crystal & space group & method & result \\
\hline
Hf3Ge3N8 & R-3m & r2SCAN+D3(BJ)-ATM & cell volume (hexagonal axes, 42 atoms) 489.3 Å³; volume per atom 11.65 Å³ \\
Hf$_2$Os$_3$Si & #194 & DFT-r2SCAN & unit cell volume (Z = 2) 191.8 Å³ \\
WCoRu$_3$ & #8 & DFT-r2SCAN & conventional cell volume 134.1 Å³; number of atoms in the cell 10 \\
half-Heusler TiRhSb & #216 & r2SCANh & cell volume (Z = 4) 225.1 Å³; volume per atom 18.76 Å³ \\